PdPtSi (P4/nmm) was studied in SOGGA, where its density of states N(E) averaged over approximately EF ± 0.4 eV equals 0.227 states/eV per atom.

Sr2Ir5B4 (Fmmm, #69) was studied in r2SCAN, where its plasma frequency equals 3.39 eV, its rms band velocity at the Fermi level equals 3.95 ×10⁵ m/s, its electrical resistivity times electron MFP equals 20.6 ×10⁻¹⁶ Ω m², its minimum plasma energy ħω_p equals 3.10 eV, its ωp,max equals 3.55 eV and its product of resistivity and electron mean free path along the most favourable axis equals 19.6 ×10⁻¹⁶ Ω m².

Within r2SCAN+rVV10, a-Sn9Sb23Te68 (remark: a learned potential made the glass) is found to have a harmonic cV at 500 K of 0.197 kJ/(kg K) and a harmonic cV at 600 K of 0.198 kJ/(kg K).

TiMnS4 (P2/m) was studied in r2SCAN+rVV10, where its a-axis lattice constant equals 5.803 angstrom, its cell parameter along the b axis equals 3.377 angstrom, its unit cell dimension c equals 6.184 angstrom, its calculated density equals 3.328 g/cm3, its mean nearest-neighbour distance equals 2.361 angstrom and its conventional-cell β equals 108.0 °.

BaFe2F7 (P21/c, #14) was studied in r2SCAN+U, where its magnetic moment equals 0.1 Bohr magnetons per atom.

Pd5PtAg2 (P2/m, #10) was studied in r2SCAN, where its lowest zone-center optical phonon frequency (negative if imaginary) equals 57.84 1/cm.

In2AsSb (100) (C2/m, #12) (13.5 Å film) was studied in LDA, where its density of states N(E) averaged over approximately EF ± 0.2 eV equals 0.587 states/eV per atom.

Within DD-RSH-CAM, Se vacancy in Zn5TeSe4 (I-4m2) (site 4f at 0 0.5 0.65) (remark: further charges may be stable) is found to have a transition level (2+/0) above Ev of 1.39 eV and a transition level (2+/0) below Ec of 1.22 eV.

C7H6N2O3 (P21/c, #14) was studied in r2SCAN+rVV10 shifted to the HSE06 gap, where its long-wavelength refractive index equals 1.88, its electronic dielectric constant equals 3.52, its refractive index at 589 nm equals 1.97, its zero-frequency electronic birefringence Δn(0) equals 0.518, its birefringence Δn at 589 nm equals 0.609 and its Abbe value equals 10.

Within r2SCAN+rVV10, a 2D sheet of CrSCl (chromium sulfide chloride) (Pmmn, #59) (2 layers) is found to have an energy of cleavage of 0.3 J/m2.

CsMgCoH6 (P312, #149) was studied in r2SCAN, where its ⟨q_Bader⟩(Cs) equals 0.83 e, its ⟨q_Bader⟩(Mg) equals 1.67 e, its ⟨q_Bader⟩(Co) equals 0.41 e and its ⟨q_Bader⟩(H) equals -0.48 e.

Within HSE06, Cd2Zn3S3Te2 (Cm, #8) is found to have an average volume per atom of 25 Å3/atom.